Computed values

| Formula | Symmetry | Functional | Calculated energy gap [eV] |
|---|---|---|---|
| MgAl2O4 spinel | - | DD-PBE0 | 8.89 |
| BaCaZn2 | R3m | HSE06 | 0.00 |
| Tl(BF4)F | P-1 | r2SCAN | 3.17 |
| Si5C | P-6m2 | HSEsol | 0.00 |
| Ti4AuAsN2 | P-6m2 | r2SCAN+D3(BJ)-ATM | 0.00 |
| Gd2O2IBr | P4mm | HSE06 | 4.54 |
| ScHI2 | R3m | r2SCAN+D3(BJ) | 2.26 |
| SrYF5 | C2/c | HSE06 | 9.53 |